Simulation summary

Crystal  Space group  Functional  Computed band-gap energy (incl. SOC) [eV]
BaBiSb  P3m1, #156  HSE06  0.00
Ba4Bi3ScO12  Im-3m, #229  r2SCAN  0.00
Cs4ThNp3Se8  R-3m, #166  r2SCAN+rVV10  0.00
Ra3GaO5  I4/mcm, #140  r2SCAN  0.00
Hf10C9  C2/c, #15  r2SCAN  0.00
MnAu4  Immm, #71  r2SCAN  0.00
Sc12Ni6Sn  Im-3, #204  r2SCAN  0.00
Li2FeOsO6  R3  r2SCAN+U  0.00
Ge3SbSe6  P21/m, #11  HSE06  0.00
RhIr4Ga5  P4/mmm, #123  r2SCAN  0.00
V2Rh9Pt  P4/mmm, #123  r2SCAN  0.00
Cs2AgAuCl6  Fm-3m  HSE06  0.00